| Formula | Symmetry | Functional | Result |
|---|---|---|---|
| cubic NbRuNa₂O₆ | Fm3̄m | r2SCAN | conventional cell volume (Z = 4) 468.4 Å³; volume per atom 11.71 Å³ |
| tetragonal rubidium niobate | I4/m | r2SCAN | conventional cell volume 746.0 Å³; number of atoms in the cell 40 |
| tetragonal GaZn₂CuTe₄ | I4̄2m | HSE06 | conventional cell volume 453.3 Å³; number of formula units Z 2 |
| MgCd2Hg2Se5 | R3m | PET-OMat-S (machine-learned potential) | conventional cell volume (hexagonal axes) 889.4 Å³; number of formula units Z 3 |